[HSE06 hybrid DFT] CsTaF6 [Fm-3m]: calculated minimum direct band gap = 8.86 eV, density = 2.94 g/cc
[GGA-PBEsol] hexagonal HfB2: D(E) averaged from about 0.2 eV below to about 0.2 eV above E_F = 0.099 states/eV per atom, arithmetic mean of the Voigt and Reuss shear moduli = 256.0 GPa, Young's modulus (Voigt–Reuss–Hill average) = 580.7 GPa, second-order elastic constant C11 = 623.6 GPa, second-order elastic constant C12 = 66.71 GPa, second-order elastic constant C13 = 132.3 GPa [observed: shear modulus 228 GPa, Young's modulus 500 GPa (AlB2 type)]
[HSE06 hybrid DFT] CsTlCa2F6 [Fm-3m]: net magnetic moment μ = 0.00 μB per atom
[r2SCAN+U] Lu2CoHfO6 [P2_1/c, No. 14]: formation energy from the elements = -3.34 eV atom⁻¹
[the Bethe-Salpeter equation (on r2SCAN's bands)] C4H2N2 [P-1]: lowest singlet exciton binding energy from the Bethe–Salpeter equation = 2.007 eV, lowest-exciton singlet-triplet energy gap ΔE_ST = 2131.0 meV
[PET-OMAD-S (machine-learned potential)] PbSnSSe [R3m, No. 160]: second-order elastic constant C44 = 44.66 GPa, ν (Hill average) = 0.298, speed of sound (longitudinal, polycrystalline) = 3.498 km s⁻¹, transverse acoustic velocity v_T in polycrystalline form = 1.877 km s⁻¹, θ_D from the mean sound velocity = 210.7 K
[r2SCAN+U] NaMn3O6 [C2/m, No. 12]: density = 3.81 g/cc
[HSEsol] GaBS3 [Cc]: V/N = 16.9 Å3/atom
[r2SCAN+U+rVV10] RbCrF4 [P4/mbm]: net magnetic moment μ = 0.00 μB per atom
[r2SCAN+rVV10] VCl2·2H2O [P2_1, No. 4]: calculated bandgap energy = 2.69 eV
[GFN1-xTB (tight binding)] Al4P2AsSb [Pmm2, No. 25], -3% equibiaxial strain in (010): wavenumber of the lowest-lying optical phonon at the Brillouin zone centre (negative if imaginary) = -39.04 1/cm
[GGA-PBEsol] Al2GaN3 [Immm]: transverse acoustic velocity v_T in polycrystalline form = 6.101 km s⁻¹, θ_D from the mean sound velocity = 975.6 K